1. Ce$_2$Cs$_3$Te$_6$Tl [C2/m]: r²SCAN+rVV10 shifted to the HSE06 gap theoretical offset of the absorption onset above the band gap 0.15 eV, direct absorption edge (α = 10 μm⁻¹) 1.53 eV, α at 589 nm (direct transitions only) 20 per μm, ideal solar cell efficiency for a 0.5 μm thick absorber with direct absorption only 26.2 %
2. AlInTe$_2$ [I-42d]: r²SCAN+rVV10 shifted to the HSE06 gap theoretical offset of the absorption onset above the band gap 0.34 eV, direct absorption edge (α = 10 μm⁻¹) 2.38 eV, α at 589 nm (direct transitions only) 3.8 per μm, ideal solar cell efficiency for a 0.5 μm thick absorber with direct absorption only 18.5 %
3. Cr2WF8 [P-1]: r²SCAN+U shifted to the HSE06 gap theoretical offset of the absorption onset above the band gap 0.01 eV, direct absorption edge (α = 10 μm⁻¹) 3.05 eV, α at 589 nm (direct transitions only) 0.00 per μm, ideal solar cell efficiency for a 0.5 μm thick absorber with direct absorption only 7.6 %
4. Ag2(HF)2(HF2)F2 [C2/c]: r²SCAN shifted to the HSE06 gap theoretical offset of the absorption onset above the band gap 0.00 eV, direct absorption edge (α = 10 μm⁻¹) 0.84 eV, α at 589 nm (direct transitions only) 1.3 per μm, ideal solar cell efficiency for a 0.5 μm thick absorber with direct absorption only 20.4 %
5. As$_2$Cs$_3$In [Ibam]: r²SCAN+rVV10 shifted to the HSE06 gap theoretical offset of the absorption onset above the band gap 0.26 eV, direct absorption edge (α = 10 μm⁻¹) 2.11 eV, α at 589 nm (direct transitions only) 9.8 per μm, ideal solar cell efficiency for a 0.5 μm thick absorber with direct absorption only 25.7 %
6. Ba$_3$Bi$_2$O$_9$Pu [P-3m1]: r²SCAN shifted to the HSE06 gap theoretical offset of the absorption onset above the band gap 0.17 eV, direct absorption edge (α = 10 μm⁻¹) 1.64 eV, α at 589 nm (direct transitions only) 26 per μm, ideal solar cell efficiency for a 0.5 μm thick absorber with direct absorption only 24.8 %
7. BaCeN$_2$ [P6$_3$/mmc]: r²SCAN shifted to the HSE06 gap theoretical offset of the absorption onset above the band gap 0.27 eV, direct absorption edge (α = 10 μm⁻¹) 2.20 eV, α at 589 nm (direct transitions only) 5.7 per μm, ideal solar cell efficiency for a 0.5 μm thick absorber with direct absorption only 22.4 %
8. CuLiPaTe$_3$ [Cmcm]: r²SCAN+rVV10 shifted to the HSE06 gap theoretical offset of the absorption onset above the band gap 0.01 eV, direct absorption edge (α = 10 μm⁻¹) 1.00 eV, ideal solar cell efficiency for a 0.5 μm thick absorber with direct absorption only 29.7 %
9. CoMnGaO4 [P4122]: r²SCAN+U shifted to the HSE06 gap theoretical offset of the absorption onset above the band gap 0.37 eV, direct absorption edge (α = 10 μm⁻¹) 3.47 eV, α at 589 nm (direct transitions only) 0.22 per μm, ideal solar cell efficiency for a 0.5 μm thick absorber with direct absorption only 14.5 %
10. GaNaP$_3$Sr$_2$ [C2/m]: r²SCAN shifted to the HSE06 gap theoretical offset of the absorption onset above the band gap 1.03 eV, direct absorption edge (α = 10 μm⁻¹) 2.58 eV, α at 589 nm (direct transitions only) 2.5 per μm, ideal solar cell efficiency for a 0.5 μm thick absorber with direct absorption only 13.3 %
11. Cs3Ga4Al5 [I-4m2]: r²SCAN shifted to the HSE06 gap theoretical offset of the absorption onset above the band gap 0.36 eV, direct absorption edge (α = 10 μm⁻¹) 1.23 eV, α at 589 nm (direct transitions only) 57 per μm, ideal solar cell efficiency for a 0.5 μm thick absorber with direct absorption only 4.7 %
12. K$_3$Pu$_3$S$_8$Te [R-3m]: r²SCAN+rVV10 shifted to the HSE06 gap theoretical offset of the absorption onset above the band gap 0.11 eV, α at 589 nm (direct transitions only) 0.00 per μm, ideal solar cell efficiency for a 0.5 μm thick absorber with direct absorption only 17.9 %
13. Tl2YBiS4 [P2/m]: r²SCAN+rVV10 shifted to the HSE06 gap theoretical offset of the absorption onset above the band gap 0.60 eV, direct absorption edge (α = 10 μm⁻¹) 2.64 eV, α at 589 nm (direct transitions only) 2.9 per μm, ideal solar cell efficiency for a 0.5 μm thick absorber with direct absorption only 16.2 %
14. C$_{18}$H$_{10}$N$_2$O$_2$S$_2$ [Cc]: r²SCAN+rVV10 shifted to the HSE06 gap theoretical offset of the absorption onset above the band gap 0.01 eV, direct absorption edge (α = 10 μm⁻¹) 2.42 eV, α at 589 nm (direct transitions only) 0.00 per μm, ideal solar cell efficiency for a 0.5 μm thick absorber with direct absorption only 13.5 %
15. AgGaO$_4$Zn$_2$ [I-42m]: r²SCAN shifted to the HSE06 gap theoretical offset of the absorption onset above the band gap 0.32 eV, direct absorption edge (α = 10 μm⁻¹) 3.56 eV, α at 589 nm (direct transitions only) 4.2 per μm, ideal solar cell efficiency for a 0.5 μm thick absorber with direct absorption only 18.8 %
16. NpO$_6$Sb$_2$ [C2/m]: r²SCAN+rVV10 shifted to the HSE06 gap theoretical offset of the absorption onset above the band gap 0.51 eV, direct absorption edge (α = 10 μm⁻¹) 2.87 eV, α at 589 nm (direct transitions only) 0.014 per μm, ideal solar cell efficiency for a 0.5 μm thick absorber with direct absorption only 11.4 %